DFT results

PBEsol run on BCuIr [Fdd2] finished: resistivity at 300 K of a square wire 8 nm wide = 79.8 μΩ cm